Compound; Space group; Theory; Result
Cs5AuAs2; R-3m; r2SCAN+rVV10; "conventional cell volume (hexagonal axes) 928.8 Å³; number of formula units Z 3"
tetragonal SiS2; I-42d; r2SCAN+D3(BJ)-ATM; "conventional cell volume 261.0 Å³; number of formula units Z 4"
Ga2Pt2La; P4/nmm, tetragonal; DFT (r2SCAN); "conventional cell volume 195.4 Å³; number of atoms in the cell 10"
Pt4LaBa; F-43m, cubic; DFT-PBEsol; "conventional cell volume 477.0 Å³; number of atoms in the cell 24"
FeCrY2; R3m, rhombohedral; DFT (r2SCAN); "conventional cell volume (hexagonal axes, Z = 3) 291.6 Å³; volume per atom 24.30 Å³"
Sr2ZrPbO6; P4/mmm; DFT-PBEsol; conventional cell volume (Z = 1) 145.8 Å³
Ni6VTa; Pmm2, orthorhombic; DFT-PBEsol; "conventional cell volume 90.84 Å³; number of formula units Z 1"
Sc2Sr3O5Te; P4/mmm, tetragonal; hybrid DFT (HSE06); conventional cell volume (Z = 1) 191.0 Å³
Rb4MoS4; P-43m; PET-OMat-S (machine-learned potential); "conventional cell volume 309.9 Å³; number of formula units Z 1"
PdV8; I4/mmm, tetragonal; SG4; "conventional cell volume 236.9 Å³; number of formula units Z 2"
silver cadmium iodide (Ag2CdI4); P-42m, tetragonal; TM; "conventional cell volume (Z = 1) 254.1 Å³; volume per atom 36.29 Å³"
AgCu9; Cmmm, orthorhombic; DFT (r2SCAN); "conventional cell volume 240.8 Å³; number of formula units Z 2; volume per atom 12.04 Å³"
SnIn2ZnP4; I-42m, tetragonal; DFT (LDA); "conventional cell volume 372.0 Å³; number of atoms in the cell 16"
Al13Be5C4N11; P3m1, trigonal; r2SCAN+rVV10; "conventional cell volume 319.4 Å³; number of formula units Z 1"
ZnMg3O4; Cmmm, orthorhombic; AM05; "conventional cell volume 153.2 Å³; number of formula units Z 2"
CdCuTl2Br6; I4/m, tetragonal; r2SCAN+rVV10; conventional cell volume (20 atoms) 579.0 Å³
Al3AgTi2; Cmmm, orthorhombic; DFT-PBEsol; conventional cell volume (12 atoms) 189.4 Å³
NbPbO3; Pm-3m, cubic; r2SCAN-L; conventional cell volume (5 atoms) 67.25 Å³
GaZnTm; P63mc, hexagonal; DFT (r2SCAN); conventional cell volume (Z = 2) 114.2 Å³
chalcopyrite copper gallium diselenide; -; PET-MAD-S 1.6 (machine-learned potential); "conventional cell volume (Z = 4) 350.1 Å³; volume per atom 21.88 Å³"
AlGa3InAs3Sb2; Cm, monoclinic; MACE-MPA-0+D3(BJ) (machine-learned potential); "conventional cell volume 1043 Å³; number of formula units Z 4"
InGeTe3; P-31m, trigonal; rev-vdW-DF2; conventional cell volume (10 atoms) 319.5 Å³
BaCeP2; R-3m; DFT (r2SCAN); "conventional cell volume (hexagonal axes) 349.0 Å³; number of formula units Z 3"
Ni2Co5Si2Ge2; P3m1, trigonal; MACE-MPA-0 (machine-learned potential); conventional cell volume (11 atoms) 130.3 Å³
Sn4Si9C; Cm, monoclinic; DFT (r2SCAN); "conventional cell volume 608.7 Å³; number of atoms in the cell 28; volume per atom 21.74 Å³"
Zn2Ni6Ge; P-62m, hexagonal; DFT (r2SCAN); "conventional cell volume 102.2 Å³; number of formula units Z 1"
Pt3GeBi5; P31m, trigonal; PET-OMAD-S (machine-learned potential); "conventional cell volume 219.5 Å³; number of formula units Z 1"
Ru2NbVN4; Cm; DFT-PBE; conventional cell volume (Z = 2) 160.4 Å³
Bi2Au3La3AsH3; R3, rhombohedral; DFT (r2SCAN); conventional cell volume (hexagonal axes, Z = 3) 758.0 Å³
SnGeO4; Pnc2, orthorhombic; rigid-ion Morse (force field); "conventional cell volume (12 atoms) 127.6 Å³; volume per atom 10.63 Å³"
Sn2InAg; P4/mmm, tetragonal; DFT (r2SCAN); conventional cell volume (4 atoms) 97.39 Å³
BaSrNb2O6; P4/mmm; SevenNet-0 (machine-learned potential); conventional cell volume (10 atoms) 140.1 Å³